DFT results

Mg2Ge3S3Se2 (#166); GGA-PBEsol; volume of the unit cell (hexagonal axes) 591.8 Å³; number of formula units Z 3; volume per atom 19.73 Å³
Hf2MoO6 (#14); r²SCAN+rVV10; volume of the unit cell 429.8 Å³; number of atoms in the cell 36; volume per atom 11.94 Å³
K2PtCl6 (#128); GGA-PBEsol; volume of the unit cell (Z = 2) 459.1 Å³
NaAuTe (F-43m); GGA-PBEsol; volume of the unit cell (12 atoms) 301.8 Å³
Ti12NiGa3 (#47); r²SCAN; volume of the unit cell (16 atoms) 253.4 Å³
MgV2Br6 (#12); r²SCAN+U+rVV10; volume of the unit cell 466.0 Å³; number of atoms in the cell 18
V3W2Al (#123); TM; volume of the unit cell 86.30 Å³; number of atoms in the cell 6
TaTiNi10 (#12); SevenNet-0 (machine-learned potential); volume of the unit cell 276.0 Å³; number of formula units Z 2
HgGa6GeAs8 (#216); r²SCAN; volume of the unit cell 1510 Å³; number of formula units Z 4
CdSnSeO6 (#149); HSE; volume of the unit cell 109.1 Å³; number of atoms in the cell 9
AgBiHgS3 (Cc); r²SCAN+rVV10; volume of the unit cell 552.5 Å³; number of atoms in the cell 24; volume per atom 23.02 Å³
TaMoSn2S8 (Pmm2); r²SCAN+rVV10; volume of the unit cell 254.9 Å³; number of atoms in the cell 12; volume per atom 21.24 Å³